DFT results

Hf₃Co₈In (space group P3m1, #156); r2SCAN; theoretical bandgap energy: 0.0 eV
C₈H₁₆N₆NiO₄ (space group P2₁/c, #14); r2SCAN+rVV10; distance to the convex hull: 186 meV/atom; cohesion energy: 4.45 eV/atom; density ρ: 1.79 g/cm3
MgNH (space group P6/m), C on N's site, site 6k at 0.08 0.35 0.5; r2SCAN with HSE06 band edges; charge-state transition level (+3/+2) referenced to the VBM: 0.20 eV; charge-state transition level (+3/+2) under the CBM: 3.31 eV; charge-state transition level (+2/0) referenced to the VBM: 1.51 eV; charge-state transition level (+2/0) under the CBM: 2.00 eV; charge-state transition level (0/-1) referenced to the VBM: 2.60 eV; charge-state transition level (0/-1) under the CBM: 0.91 eV
Ga₈PAs₅Sb₂ (space group R3m, #160); PBEsol (remark: without LO-TO splitting); maximum zone-center phonon frequency (no LO-TO splitting): 347 1/cm
BaSrGa2Cl10 (space group Imm2); HSE06; theoretical minimum direct band gap: 3.802 eV
Rb₃Ac₂UTe₆ (space group C2/m, #12); r2SCAN+rVV10; volume: 42 Å3/atom
ErCdNpO6 (space group P42nm); r2SCAN (remark: 4f levels left out); distance to the convex hull: 61 meV/atom; density ρ: 7.96 g/cm3
Sc₄NiPd₃ (space group Im3̄m, #229); r2SCAN; density ρ: 6.67 g/cm3; formation energy ΔEcp relative to the most competing phases: 14 meV/atom; cohesion energy: 4.92 eV/atom; N(EF): 0.61 per eV per atom
ordered Sr₀.₅Ca₀.₅O₂ (space group C2/m, #12); r2SCAN; net magnetization: 0.0 μB per atom
Mg₃RuPd₂Sn₃ (space group P6̄2m, #189); r2SCAN; width of the hyperbolic region: 0.00 eV; mean interband ε″ (800–2500 nm): 34
HfSnS₄ (space group P2₁/m, #11), two-dimensional crystal, 2L; r2SCAN+D3(BJ); cleaving energy: 0.3 J m⁻²
Cs2OsOCl5 (space group I4mm); r2SCAN+rVV10 shifted to the HSE06 gap; refractive index at 589 nm (E ⊥ c): 1.92; real part of the refractive index for E ∥ c at 589 nm: 1.90